Calculations on BaAg2HfF8 (space group P2/m) with r²SCAN yield a bulk over shear modulus of 2.93, a longitudinal sound speed of 3.20 km/s, a transverse sound speed of 1.55 km/s, a mean sound speed of 1.74 km/s, a Debye temperature of 205 K and a minimum lattice thermal conductivity of 0.55 W/(m K).
Calculations on Ba4Si3Br2 (space group P21/c) with r²SCAN+rVV10 yield a bulk over shear modulus of 1.95, a longitudinal sound speed of 3.55 km/s, a transverse sound speed of 1.96 km/s, a mean sound speed of 2.18 km/s, a Debye temperature of 205 K and a minimum lattice thermal conductivity of 0.41 W/(m K).
Calculations on triclinic C10H7Cl2NO (space group P-1) with r²SCAN+rVV10 yield a bulk over shear modulus of 2.18, a longitudinal sound speed of 3.54 km/s, a transverse sound speed of 1.89 km/s, a mean sound speed of 2.11 km/s, a Debye temperature of 285 K and a minimum lattice thermal conductivity of 0.84 W/(m K).
With r²SCAN, we obtain for tetragonal Y2Rh5ZnGe2 (space group P4/mbm) (remark: metallic, and in good metals electrons carry most of the heat) a bulk over shear modulus of 2.84, a longitudinal sound speed of 4.99 km/s, a transverse sound speed of 2.44 km/s, a mean sound speed of 2.74 km/s, a Debye temperature of 321 K and a minimum lattice thermal conductivity of 0.85 W/(m K).